{"compound": "C₈H₇NO₂", "space_group": "P2₁, #4", "system": "0.5 GPa", "method": "G0W0+BSE", "binding energy of the lowest direct exciton [eV]": 2.369, "energy of the lowest bright exciton [eV]": 3.693}
{"compound": "SrBi₂O₆", "space_group": "P-31m, #162", "system": "3 GPa", "method": "HSE06+BSE", "binding energy of the lowest direct exciton [eV]": 0.558, "energy of the lowest bright exciton [eV]": 2.616}
{"compound": "KN₃", "space_group": "R-3m, #166", "method": "HSE06+BSE", "binding energy of the lowest direct exciton [eV]": 4.084, "energy of the lowest bright exciton [eV]": 4.412}
{"compound": "orthorhombic KCN", "space_group": "Pmmn, #59", "system": "+6.75% [001]/[100] shear strain", "experiment": "unstrained KCN (Fm-3m): refractive index = 1.41 (single crystal, at 589 nm, 298 K)", "method": "HSE06+BSE", "binding energy of the lowest direct exciton [eV]": 3.162, "energy of the lowest bright exciton [eV]": 3.837, "refractive index at 589 nm with excitons": 1.557}
{"compound": "HgMoO₄", "space_group": "C2/c, #15", "method": "HSE06+BSE", "binding energy of the lowest direct exciton [eV]": 0.571, "refractive index at 589 nm with excitons": 2.404}
{"compound": "YZrTaO₆", "space_group": "P4₂nm, #102", "system": "cell parameters taken from ScZrTaO₆", "method": "HSE06+BSE", "binding energy of the lowest direct exciton [eV]": 0.535, "refractive index at 589 nm with excitons": 2.220}
{"compound": "RbCdYBr₅Cl", "space_group": "P1, #1", "system": "under uniaxial strain of +2% in the [001] direction, other dimensions fixed", "method": "HSE06+BSE", "binding energy of the lowest direct exciton [eV]": 1.002, "energy of the lowest bright exciton [eV]": 3.657, "refractive index at 589 nm with excitons": 1.937}
{"compound": "RbLiMoO₄", "space_group": "P31c, #159", "system": "cell parameters taken from RbLiCrO₄", "method": "HSE06+BSE", "binding energy of the lowest direct exciton [eV]": 2.986, "energy of the lowest bright exciton [eV]": 3.563, "refractive index at 589 nm with excitons": 1.760}
{"compound": "KIn₂F₇", "space_group": "Cmmm, #65", "method": "HSE06+BSE", "binding energy of the lowest direct exciton [eV]": 1.220, "energy of the lowest bright exciton [eV]": 4.972, "refractive index at 589 nm with excitons": 1.559}
{"compound": "BaPbTi₂O₆", "space_group": "Pmm2, #25", "method": "HSE06+BSE", "binding energy of the lowest direct exciton [eV]": 0.388, "refractive index at 589 nm with excitons": 2.467}
{"compound": "RaP₂O₆", "space_group": "P-31m, #162", "system": "cell parameters taken from RaAs₂O₆", "method": "HSE06+BSE", "binding energy of the lowest direct exciton [eV]": 0.603, "refractive index at 589 nm with excitons": 1.827}
{"compound": "Ba2MgF6", "space_group": "I4/mmm", "system": "+1.5% shear strain between [001] and [100]", "method": "HSE06+BSE", "binding energy of the lowest direct exciton [eV]": 1.312, "refractive index at 589 nm with excitons": 1.621}
{"compound": "MgTiO₃", "space_group": "Cmcm, #63", "experiment": "MgTiO3 (geikielite (hexagonal), R-3): refractive index = 2.19 (mean index)", "method": "HSE06+BSE", "binding energy of the lowest direct exciton [eV]": 0.554, "refractive index at 589 nm with excitons": 2.385}
{"compound": "Si₂H₇NS", "space_group": "Cc, #9", "system": "biaxial ε_∥ = +0.75%, (001) plane", "method": "HSE06+BSE", "binding energy of the lowest direct exciton [eV]": 0.570, "energy of the lowest bright exciton [eV]": 3.503, "refractive index at 589 nm with excitons": 2.115}
{"compound": "Ba₂TiGeO₆", "space_group": "Fm-3m, #225", "system": "cell parameters taken from Sr₂TiGeO₆", "method": "HSE06+BSE", "binding energy of the lowest direct exciton [eV]": 0.690, "refractive index at 589 nm with excitons": 2.344}
{"compound": "C₄H₁₂I₄N₂", "space_group": "P-1, #2", "method": "G0W0+BSE", "binding energy of the lowest direct exciton [eV]": 1.385, "energy of the lowest bright exciton [eV]": 3.354}